At the r2SCAN+U level, BaLa2Mn2O7 (I4/mmm) shows an ε′(633 nm) of 1.2 and an imaginary permittivity ε″ at 633 nm of 2.3. At the DFT (r2SCAN) level, Pd6AuBi2 (C2/m) shows an ε′(633 nm) of -4.6 and an imaginary permittivity ε″ at 633 nm of 19. At the DFT (r2SCAN) level, FePt₂Au (R-3m) shows an ε′(633 nm) of -13 and an imaginary permittivity ε″ at 633 nm of 20. According to DFT (r2SCAN), YHfAu₄ (P4/mmm) has an ε′(633 nm) of 8.5 and an imaginary permittivity ε″ at 633 nm of 21. According to DFT (r2SCAN), CaAu₅Al₂ (Immm) has an ε′(633 nm) of -16 and an imaginary permittivity ε″ at 633 nm of 16. According to DFT (r2SCAN), YIr₂Ge₂ (P4/nmm) has an ε′(633 nm) of -1.1 and an imaginary permittivity ε″ at 633 nm of 16. According to DFT (r2SCAN), ordered SrPt₂In₁.₅Ga₀.₅ (P-4m2) has an ε′(633 nm) of -10 and an imaginary permittivity ε″ at 633 nm of 14. At the DFT (r2SCAN) level, IrGaGe₂ (Cmcm) shows an ε′(633 nm) of 14 and an imaginary permittivity ε″ at 633 nm of 23. At the DFT (r2SCAN) level, Pd2Ag5Au4 (P2/m) shows an ε′(633 nm) of -9.8 and an imaginary permittivity ε″ at 633 nm of 15. According to DFT (r2SCAN), TiTa₄Ir₅ (P4/mmm) has an ε′(633 nm) of 14 and an imaginary permittivity ε″ at 633 nm of 17. At the r2SCAN+U level, KCr₂O₄ (P2/m) shows an ε′(633 nm) of 2.8 and an imaginary permittivity ε″ at 633 nm of 0.75. At the DFT (r2SCAN) level, Ba₂Ag₃Zn₄Ga (P-4m2) shows an ε′(633 nm) of -15 and an imaginary permittivity ε″ at 633 nm of 16. At the DFT (r2SCAN) level, MgPd₁₄Bi (P4/mmm) shows an ε′(633 nm) of -12 and an imaginary permittivity ε″ at 633 nm of 20. At the DFT (r2SCAN) level, MgZr₄Ru₅ (P4/mmm) shows an ε′(633 nm) of 5.1 and an imaginary permittivity ε″ at 633 nm of 19. According to DFT (r2SCAN), Ti₅CoNi₄ (P4/mmm) has an ε′(633 nm) of 5.5 and an imaginary permittivity ε″ at 633 nm of 11. At the DFT (r2SCAN) level, Y₂IrPdGa₄ (Amm2) shows an ε′(633 nm) of -0.26 and an imaginary permittivity ε″ at 633 nm of 16. At the DFT (r2SCAN) level, CaCu2Al9 (I41/amd) shows an ε′(633 nm) of -28 and an imaginary permittivity ε″ at 633 nm of 27. According to DFT (r2SCAN), PdCuAl₂ (P4/mmm) has an ε′(633 nm) of 2.3 and an imaginary permittivity ε″ at 633 nm of 19. According to DFT (r2SCAN), CuAg₅ (C2/m) has an ε′(633 nm) of -16 and an imaginary permittivity ε″ at 633 nm of 1.4. According to DFT (r2SCAN), Ti₄FeCo₃ (P4/mmm) has an ε′(633 nm) of 14 and an imaginary permittivity ε″ at 633 nm of 21. According to DFT (r2SCAN), NbMnPt₂ (P4/mmm) has an ε′(633 nm) of 12 and an imaginary permittivity ε″ at 633 nm of 37. At the DFT (r2SCAN) level, Ni₂Cu₂Zn₃ (Cmmm) shows an ε′(633 nm) of -9.4 and an imaginary permittivity ε″ at 633 nm of 16. According to DFT (r2SCAN), YScCu₂As₄ (P4mm) has an ε′(633 nm) of 2.7 and an imaginary permittivity ε″ at 633 nm of 14. At the r2SCAN+rVV10 level, Sr₃Mg₂As₄ (C2/m) shows an ε′(633 nm) of 11 and an imaginary permittivity ε″ at 633 nm of 1.7. According to DFT (r2SCAN), La₂Pd₄PtGe₃ (P-4m2) has an ε′(633 nm) of -3.2 and an imaginary permittivity ε″ at 633 nm of 15. According to DFT (r2SCAN), La₂GaSi₂ (C2/m) has an ε′(633 nm) of 4.3 and an imaginary permittivity ε″ at 633 nm of 19. At the DFT (r2SCAN) level, Pu₂Ti₂O₅S₂ (I4/mmm) shows an ε′(633 nm) of 5.5 and an imaginary permittivity ε″ at 633 nm of 1.8. According to DFT (r2SCAN), ScTiIr2 (P4/mmm) has an ε′(633 nm) of 2.0 and an imaginary permittivity ε″ at 633 nm of 18. At the DFT (r2SCAN) level, D03 TbMg₃ shows an ε′(633 nm) of -1.2 and an imaginary permittivity ε″ at 633 nm of 18. According to DFT (r2SCAN), NbW₆Mo (Cmmm) has an ε′(633 nm) of -0.75 and an imaginary permittivity ε″ at 633 nm of 27. At the DFT (r2SCAN) level, Mo2Pd3Pt (Pmm2) shows an ε′(633 nm) of 4.7 and an imaginary permittivity ε″ at 633 nm of 32. According to DFT (r2SCAN), Zr₃GeAs₂ (Immm) has an ε′(633 nm) of 8.2 and an imaginary permittivity ε″ at 633 nm of 13.